Sc₂Ni₃Ge₅ (space group #36)
functional: r2SCAN meta-GGA
cell volume: 604.8 Å³
number of atoms in the cell: 40

ZnIn₂₂SnO₃₂ (space group #160)
functional: r2SCAN+rVV10
unit cell volume (hexagonal axes, Z = 3): 2330 Å³
volume per atom: 13.87 Å³

TaAu2 (space group I4/mmm)
functional: r2SCAN+rVV10
unit-cell volume: 102.5 Å³
number of atoms in the cell: 6
volume per atom: 17.08 Å³

Ba₃SnTe (space group #62)
functional: r2SCAN meta-GGA
unit-cell volume: 901.2 Å³
number of atoms in the cell: 20
volume per atom: 45.06 Å³